Calculated properties

r²SCAN predicts that La4IrSb (P2_1/m, No. 11) has a Vzz at the Sb nucleus of -7.36 ×10²¹ V/m², a magnitude of the Sb quadrupole coupling constant of 96.6 MHz and a highest ν_NQR(Sb) of 28.6 MHz. HSE06 predicts that ordered In0.5Al1.5NAs (P3m1, No. 156) (pressurized to 20 GPa) has an average volume per atom of 15 A^3/atom. r2SCAN+rVV10 gives a neutral In vacancy in In2AlAs3 (I-4m2) (In-rich) (remark: ends as As on In's site beside a vacancy of As) an unrelaxed formation energy E_f of 4.22 eV and a Δμ_tot of 1 μB. r2SCAN+rVV10 shifted to the HSE06 gap predicts that ordered Rb0.25Na0.75BeCl3 (R32, No. 155) has a refractive index for 589 nm light polarised normal to the c axis of 1.60 and a refractive index nc at 589 nm of 1.54. r2SCAN with HSE06 band edges gives F replacing O (F_O) in Ca2MgWO6 (P2_1/c, No. 14) (4e site, x = 0.26, y = 0.72, z = 0.45, in the growth limit that most favours the defect) (remark: further charges may be stable) a defect formation energy with EF halfway between the VBM and CBM of -0.64 eV. r2SCAN+rVV10 predicts that C17H16OS (P-1) has an elastic modulus c11 of 14.5 GPa, an elastic modulus c12 of 9.2 GPa, an elastic modulus c13 of 8.0 GPa, an elastic modulus c22 of 18.6 GPa, an elastic modulus c23 of 9.7 GPa and an elastic modulus c33 of 21.1 GPa. r2SCAN+rVV10 gives Rb2TbErTe4 (P2/m) an average Bader volume of Rb of 29.5 Å3, an average Bader volume of Tb of 18.5 Å3, an average Bader volume of Er of 17.2 Å3 and an average Bader volume of Te of 49.2 Å3. r²SCAN predicts that Mg8In (I4/mmm, No. 139) has a C_abs/V of a small sphere in water (400–700 nm) of 4.9 μm²/μm³ and a C_abs/V of a small sphere in water (700–1350 nm) of 1.4 μm²/μm³.